ScCuAl in Imma, #74; r2SCAN (remark: metallic, and in good metals electrons carry most of the heat); bulk over shear modulus 1.63; longitudinal sound speed 6.45 km/s; transverse sound speed 3.75 km/s; mean sound speed 4.16 km/s; Debye temperature 490 K; minimum lattice thermal conductivity 1.2 W/(m K)
YRu2RhC in P4/mmm, #123; r2SCAN (remark: metallic, and in good metals electrons carry most of the heat); bulk over shear modulus 1.82; longitudinal sound speed 6.41 km/s; transverse sound speed 3.61 km/s; mean sound speed 4.02 km/s; Debye temperature 494 K; minimum lattice thermal conductivity 1.3 W/(m K)
Zr4GeN2 in Cmcm, #63; r2SCAN (remark: metallic, and in good metals electrons carry most of the heat); bulk over shear modulus 1.90; longitudinal sound speed 6.61 km/s; transverse sound speed 3.68 km/s; mean sound speed 4.09 km/s; Debye temperature 488 K; minimum lattice thermal conductivity 1.2 W/(m K)
U2(C2O4)F6·2H2O in C2/c, #15; r²SCAN+U; bulk over shear modulus 1.83; longitudinal sound speed 4.19 km/s; transverse sound speed 2.36 km/s; mean sound speed 2.62 km/s; Debye temperature 348 K; minimum lattice thermal conductivity 0.99 W/(m K)
MgIn5Se8 in F-43m, #216; r²SCAN+rVV10 (remark: metallic, and in good metals electrons carry most of the heat); bulk over shear modulus 4.23; longitudinal sound speed 3.72 km/s; transverse sound speed 1.58 km/s; mean sound speed 1.78 km/s; Debye temperature 178 K; minimum lattice thermal conductivity 0.43 W/(m K)
Y3Rh2Sn in P4/mmm; r2SCAN (remark: metallic, and in good metals electrons carry most of the heat); bulk over shear modulus 2.87; longitudinal sound speed 4.22 km/s; transverse sound speed 2.06 km/s; mean sound speed 2.31 km/s; Debye temperature 245 K; minimum lattice thermal conductivity 0.59 W/(m K)
Ca2W2N5 in C2/m, #12; r2SCAN (remark: metallic, and in good metals electrons carry most of the heat); bulk over shear modulus 2.50; longitudinal sound speed 5.57 km/s; transverse sound speed 2.84 km/s; mean sound speed 3.19 km/s; Debye temperature 389 K; minimum lattice thermal conductivity 1.1 W/(m K)
RuBiSb in P2_1/c, #14; r2SCAN; bulk over shear modulus 1.52; longitudinal sound speed 4.50 km/s; transverse sound speed 2.66 km/s; mean sound speed 2.95 km/s; Debye temperature 310 K; minimum lattice thermal conductivity 0.68 W/(m K)
Ba3Ge4Si2 in C2/m; r2SCAN (remark: metallic, and in good metals electrons carry most of the heat); bulk over shear modulus 1.54; longitudinal sound speed 4.04 km/s; transverse sound speed 2.38 km/s; mean sound speed 2.64 km/s; Debye temperature 259 K; minimum lattice thermal conductivity 0.53 W/(m K)
elemental cerium in Cmcm, #63; r2SCAN (remark: metallic, and in good metals electrons carry most of the heat); bulk over shear modulus 1.25; longitudinal sound speed 3.21 km/s; transverse sound speed 2.00 km/s; mean sound speed 2.20 km/s; Debye temperature 223 K; minimum lattice thermal conductivity 0.46 W/(m K) [experiment: Ce (Fm-3m): longitudinal speed of sound = 2.424 km/s (293 K), Debye temperature = 138 K (298 K, calorimetric); Ce (fcc (A1), Fm-3m): transverse speed of sound = 1330 m/s]
Mn2PdAu3 in Cmmm, #65; r2SCAN (remark: metallic, and in good metals electrons carry most of the heat); bulk over shear modulus 3.52; longitudinal sound speed 3.70 km/s; transverse sound speed 1.68 km/s; mean sound speed 1.89 km/s; Debye temperature 222 K; minimum lattice thermal conductivity 0.61 W/(m K)
Ba4PdAu2 in C2/m, #12; r2SCAN (remark: metallic, and in good metals electrons carry most of the heat); bulk over shear modulus 2.61; longitudinal sound speed 2.31 km/s; transverse sound speed 1.16 km/s; mean sound speed 1.30 km/s; Debye temperature 113 K; minimum lattice thermal conductivity 0.22 W/(m K)
YAlCO in P6_3mc, #186; r2SCAN; bulk over shear modulus 1.51; longitudinal sound speed 8.29 km/s; transverse sound speed 4.92 km/s; mean sound speed 5.44 km/s; Debye temperature 683 K; minimum lattice thermal conductivity 1.8 W/(m K)
LiC2O2 in C2/m; r2SCAN; bulk over shear modulus 2.74; longitudinal sound speed 5.89 km/s; transverse sound speed 2.92 km/s; mean sound speed 3.28 km/s; Debye temperature 439 K; minimum lattice thermal conductivity 1.3 W/(m K)
Ag5BS4 in Pmmn, #59; r2SCAN; bulk over shear modulus 3.53; longitudinal sound speed 3.75 km/s; transverse sound speed 1.70 km/s; mean sound speed 1.92 km/s; Debye temperature 216 K; minimum lattice thermal conductivity 0.57 W/(m K)
Y2RuAg2 in I4/mmm; r2SCAN (remark: metallic, and in good metals electrons carry most of the heat); bulk over shear modulus 2.30; longitudinal sound speed 4.35 km/s; transverse sound speed 2.28 km/s; mean sound speed 2.55 km/s; Debye temperature 277 K; minimum lattice thermal conductivity 0.66 W/(m K)
Ag2InSn in Amm2, #38; r2SCAN (remark: metallic, and in good metals electrons carry most of the heat); bulk over shear modulus 4.31; longitudinal sound speed 3.16 km/s; transverse sound speed 1.33 km/s; mean sound speed 1.50 km/s; Debye temperature 161 K; minimum lattice thermal conductivity 0.42 W/(m K)
LaAu2(SO4)4 in C2/m; r2SCAN; bulk over shear modulus 1.52; longitudinal sound speed 3.92 km/s; transverse sound speed 2.32 km/s; mean sound speed 2.57 km/s; Debye temperature 311 K; minimum lattice thermal conductivity 0.79 W/(m K)
U2Fe3Si5 in Ibam, #72; r2SCAN (remark: metallic, and in good metals electrons carry most of the heat); bulk over shear modulus 1.38; longitudinal sound speed 5.39 km/s; transverse sound speed 3.27 km/s; mean sound speed 3.62 km/s; Debye temperature 437 K; minimum lattice thermal conductivity 1.1 W/(m K)
Ca3Pt7Zn2 in R-3m; r2SCAN (remark: metallic, and in good metals electrons carry most of the heat); bulk over shear modulus 2.49; longitudinal sound speed 4.25 km/s; transverse sound speed 2.17 km/s; mean sound speed 2.44 km/s; Debye temperature 276 K; minimum lattice thermal conductivity 0.69 W/(m K)
C5H11KO8S in P2_1, #4; r²SCAN+rVV10; bulk over shear modulus 2.21; longitudinal sound speed 4.56 km/s; transverse sound speed 2.42 km/s; mean sound speed 2.71 km/s; Debye temperature 395 K; minimum lattice thermal conductivity 1.3 W/(m K)
ZrPd2Si2 in Cmc2_1, #36; r2SCAN (remark: metallic, and in good metals electrons carry most of the heat); bulk over shear modulus 2.50; longitudinal sound speed 5.89 km/s; transverse sound speed 3.01 km/s; mean sound speed 3.37 km/s; Debye temperature 400 K; minimum lattice thermal conductivity 1.1 W/(m K)
lithiophilite (lithium manganese(II) phosphate); r²SCAN+U; bulk over shear modulus 1.98; longitudinal sound speed 6.66 km/s; transverse sound speed 3.66 km/s; mean sound speed 4.07 km/s; Debye temperature 549 K; minimum lattice thermal conductivity 1.6 W/(m K)
SrCoRhGe2 in I-4m2, #119; r2SCAN (remark: metallic, and in good metals electrons carry most of the heat); bulk over shear modulus 1.41; longitudinal sound speed 4.64 km/s; transverse sound speed 2.80 km/s; mean sound speed 3.10 km/s; Debye temperature 350 K; minimum lattice thermal conductivity 0.82 W/(m K)
GdWN3 in P2_1/m, #11; r2SCAN; bulk over shear modulus 2.39; longitudinal sound speed 5.09 km/s; transverse sound speed 2.64 km/s; mean sound speed 2.96 km/s; Debye temperature 351 K; minimum lattice thermal conductivity 0.92 W/(m K)
La6Sb2TeSe3 in C2/m, #12; r²SCAN+rVV10 (remark: metallic, and in good metals electrons carry most of the heat); bulk over shear modulus 1.86; longitudinal sound speed 4.22 km/s; transverse sound speed 2.36 km/s; mean sound speed 2.63 km/s; Debye temperature 248 K; minimum lattice thermal conductivity 0.50 W/(m K)
Ba4Sr4Mg in I4/m, #87; r2SCAN (remark: metallic, and in good metals electrons carry most of the heat); bulk over shear modulus 2.00; longitudinal sound speed 2.41 km/s; transverse sound speed 1.32 km/s; mean sound speed 1.47 km/s; Debye temperature 114 K; minimum lattice thermal conductivity 0.19 W/(m K)
Sr4MnF10 in I4/m, #87; r²SCAN+U; bulk over shear modulus 2.80; longitudinal sound speed 5.24 km/s; transverse sound speed 2.58 km/s; mean sound speed 2.89 km/s; Debye temperature 348 K; minimum lattice thermal conductivity 0.94 W/(m K)
Mg3Ag2Au in P-3m1, #164; r2SCAN (remark: metallic, and in good metals electrons carry most of the heat); bulk over shear modulus 2.42; longitudinal sound speed 4.00 km/s; transverse sound speed 2.06 km/s; mean sound speed 2.31 km/s; Debye temperature 263 K; minimum lattice thermal conductivity 0.66 W/(m K)
PdPt12In3 in P4/mmm; r2SCAN (remark: metallic, and in good metals electrons carry most of the heat); bulk over shear modulus 3.70; longitudinal sound speed 4.11 km/s; transverse sound speed 1.83 km/s; mean sound speed 2.07 km/s; Debye temperature 245 K; minimum lattice thermal conductivity 0.68 W/(m K)
Tb2Ni5C3 in P4/mbm, #127; r2SCAN (remark: metallic, and in good metals electrons carry most of the heat); bulk over shear modulus 2.25; longitudinal sound speed 5.68 km/s; transverse sound speed 3.00 km/s; mean sound speed 3.36 km/s; Debye temperature 428 K; minimum lattice thermal conductivity 1.2 W/(m K)
TiTaSi2Sb2 in P4mm; r2SCAN (remark: metallic, and in good metals electrons carry most of the heat); bulk over shear modulus 1.27; longitudinal sound speed 5.76 km/s; transverse sound speed 3.57 km/s; mean sound speed 3.93 km/s; Debye temperature 447 K; minimum lattice thermal conductivity 1.0 W/(m K)